r²SCAN run on FeNi2 (C2/m) finished: magnetic moment on the iron atom = 3.11 μB
HSE06 run on C26H22N4O10Zn2 (P-1) finished: theoretical band-gap energy = 3.80 eV
r²SCAN run on IrF3 (R-3c), at 600 K finished: phonon frequency below which 50% of the heat is carried for a grain size of 100 nm = 77 cm⁻¹, phonon frequency below which 90% of the heat is carried for a grain size of 100 nm = 148 cm⁻¹
r²SCAN run on Ba2N3Pa (C2/m) finished: per-atom electron population of the occupied N(2p) states = 4.2, N 2p-band center vs. VBM (occupied states) = -1.48 eV
PBEsol run on S3Sb2 (R-3c) (remark: doubtful: the cell is unstable against strain in DFT) finished: C11 = 18.18 GPa, C12 = 46.29 GPa, C13 = 28.19 GPa, C33 = 38.64 GPa, C44 = 3.46 GPa
PBEsol run on MgRh2W (P4/mmm), +3% (100) biaxial strain finished: theoretical band-gap energy = 0.00 eV
r2SCAN+U run on Ba2O6PrW (C2/m) (remark: 4f levels left out) finished: E above hull = 26 meV per atom, crystallographic density Dx = 7.25 g/cm3, total magnetic moment without the 4f contribution = 0.00 μB per formula unit
HSE06 run on BaH3Na (Pnma) finished: theoretical band-gap energy = 3.73 eV
r2SCAN+rVV10 run on SiAs2, sheet finished: EA = 3.86 eV
r2SCAN+rVV10 run on Bi2Sr9Te6 (P21/c), neutral tellurium monovacancy (VTe) finished: total magnetic moment change ΔM upon vacancy formation = 0.00 μB
r2SCAN+rVV10 run on Cl6RbScSn (P312) finished: per-atom electron population of the occupied Rb(4p) states = 6.0, Rb 4p-band center vs. VBM (occupied states) = -9.52 eV, per-atom electron population of the occupied Sc(3d) states = 1.5, per-atom electron population of the occupied Sn(5s) states = 2.0, Sn 5s-band center vs. VBM (occupied states) = -4.25 eV, per-atom electron population of the occupied Sn(5p) states = 1.3
r²SCAN run on ZnPd2AuO6 (Cmmm) finished: Drude plasma energy ħΩ_p = 1.82 eV, rms electron group velocity at EF = 3.70 ×10⁵ m/s, ρ·λ = 58.2 ×10⁻¹⁶ Ω m², ωp,min = 0.57 eV, highest plasma frequency ωp in any direction = 2.95 eV, resistivity–mean free path product along the best axis = 23.1 ×10⁻¹⁶ Ω m²
r²SCAN run on Al9Co2La (P6/mmm) finished: average volume per atom = 17.1 Å3/atom
r2SCAN+D3(BJ)-ATM run on Mg4O8SiSn (I-4) (remark: without LO-TO splitting) finished: top zone-centre optical mode = 877 cm⁻¹
r²SCAN run on IInO6Sr (P-31c) finished: mean Bader atomic volume of strontium = 17.9 Å³, mean Bader atomic volume of indium = 12.1 Å³, mean Bader atomic volume of iodine = 8.4 Å³, mean Bader atomic volume of oxygen = 15.8 Å³
r²SCAN run on La4Au5Ge2 (P2/m) finished: Drude plasma energy ħΩ_p = 2.98 eV, rms electron group velocity at EF = 3.96 ×10⁵ m/s, ρ·λ = 23.5 ×10⁻¹⁶ Ω m², ωp,min = 1.93 eV, highest plasma frequency ωp in any direction = 3.68 eV, resistivity–mean free path product along the best axis = 16.5 ×10⁻¹⁶ Ω m²
HSE06+SOC run on Ba9Ge4O (I4/m), positive charge carriers (holes) finished: Seebeck coefficient S at T = 600 K and doping concentration 1e+18 cm⁻³ = -146 uV/K, Seebeck coefficient S at T = 600 K and doping concentration 1e+19 cm⁻³ = 409 uV/K, Seebeck coefficient S at T = 600 K and doping concentration 1e+20 cm⁻³ = 303 uV/K, Seebeck coefficient S at T = 600 K and doping concentration 1e+21 cm⁻³ = 122 uV/K
r2SCAN+rVV10 with HSE06 band edges run on BPS4 (I222), boron monovacancy (VB), in the growth regime where the defect forms most readily finished: midgap formation energy = 1.32 eV
r²SCAN run on CsSi2BO6 (I41/acd) finished: E above hull = 0.0 meV per atom, cohesive energy per atom = 6.18 eV atom⁻¹, crystallographic density Dx = 3.56 g/cm3
r²SCAN run on B8DyNi2Pa (Pmc21) finished: crystallographic density Dx = 8.50 g/cm3, E_hull (compound itself excluded from the hull) = 86 meV per atom, DOS(EF) = 0.49 per eV per atom
r2SCAN+rVV10 run on CoAl(110) on TaN-ended TaN(10−11) (tungsten carbide structure) finished: interface separation energy = 3.32 J m-2, work of adhesion (capped at twice the metal surface energy) = 3.32 J m-2, wetting angle = 76.0 °, equilibrium interfacial distance d0 = 2.00 Å
r2SCAN+rVV10 run on Rb3CePu2S6 (C2/m) finished: mean Bader atomic volume of rubidium = 27.9 Å³, mean Bader atomic volume of cerium = 20.7 Å³, mean Bader atomic volume of plutonium = 21.0 Å³, mean Bader atomic volume of sulfur = 33.2 Å³
r²SCAN run on monoclinic Li2O3Sn finished: root-mean-square displacement of Li along one axis at 0 K = 0.099 Å, root-mean-square displacement of Sn along one axis at 0 K = 0.031 Å, root-mean-square displacement of O along one axis at 0 K = 0.055 Å
PBEsol run on Ba5Bi2OS (P4/mmm) (remark: without LO-TO splitting) finished: top zone-centre optical mode = 251 cm⁻¹
r²SCAN run on AuBe5 (F-43m) finished: root-mean-square displacement of Au along one axis at 0 K = 0.030 Å, root-mean-square displacement of Be along one axis at 0 K = 0.067 Å
HSE06 run on Al2AsIn2P3 (P3m1) finished: theoretical minimum direct band gap = 2.166 eV
r²SCAN run on Al2Ni3 (P63/mmc) finished: mean Bader atomic volume of nickel = 16.2 Å³, mean Bader atomic volume of aluminum = 7.1 Å³
r²SCAN run on Mg2Pt6B (P4/mmm) finished: ΔEf = -0.61 eV atom⁻¹
r²SCAN run on Na4NiCr3Se8 (R-3m) finished: DOS at the Fermi level = 0.13 per eV per atom
r²SCAN run on AsPt2Te (P-6m2) finished: Fermi-level DOS projected onto Pt 5d orbitals (per eV per Pt atom) = 0.52, Fermi-level DOS projected onto As 4s orbitals (per eV per As atom) = 0.11, Fermi-level DOS projected onto As 4p orbitals (per eV per As atom) = 0.43, Fermi-level DOS projected onto Te 5s orbitals (per eV per Te atom) = 0.054, Fermi-level DOS projected onto Te 5p orbitals (per eV per Te atom) = 0.63
r²SCAN run on La2Ru3Sn5 (Ibam) finished: bandgap calculated with spin–orbit coupling (SOC) = 0.00 eV
r2SCAN+U run on CaMnNaO4 (Cmcm) finished: paramagnetic Curie–Weiss temperature = -0.95 K